compound; space group; theory; result
Br2FLa; P63/mmc; rVV10; unit-cell volume (8 atoms) 215.8 Å³
Hg2Mg3Te5; R3m; DFT (PBEsol); "unit-cell volume (hexagonal axes) 1014 Å³; number of formula units Z 3"
Ge2Ru; Cmce; PET-MAD-S 1.6 (machine-learned potential); "unit-cell volume 383.2 Å³; number of formula units Z 8; volume per atom 15.97 Å³"
Sc3Al2BN6; P3m1; DFT (PBE); "unit-cell volume 143.2 Å³; number of atoms in the cell 12; volume per atom 11.94 Å³"
Se2Te2VW; P3m1; rev-vdW-DF2; "unit-cell volume (12 atoms) 273.1 Å³; volume per atom 22.76 Å³"
TiV2NiSi2; R-3m; SevenNet-l3i5 (machine-learned potential); unit-cell volume (hexagonal axes, Z = 3) 279.2 Å³
Pt2Cu; Cmcm; SevenNet-l3i5 (machine-learned potential); "unit-cell volume (12 atoms) 174.2 Å³; volume per atom 14.52 Å³"
BLiSe2; I-42d; rMS-RPBEl; "unit-cell volume 291.8 Å³; number of atoms in the cell 16"